First-principles data

Q: What does HSE06 hybrid DFT give for ordered TiBr1.5Cl1.5 [Pm, no. 6]?
A: The theoretical least direct gap is 2.47 eV.

Task: estimate the HSE06 hybrid DFT result for defect chalcopyrite HgAl2Se4 [I-4, no. 82].
Answer: theoretical least direct gap 2.46 eV

Task: estimate the r²SCAN+rVV10 result for K3Bi2NpTe6 [C2/m, no. 12].
Answer: theoretical least direct gap 1.50 eV and theoretical band gap with spin-orbit coupling 0.63 eV

Task: estimate the HSE06 hybrid DFT result for BaAg2TiO4 [I222, no. 23].
Answer: theoretical least direct gap 3.29 eV and theoretical band gap with spin-orbit coupling 2.02 eV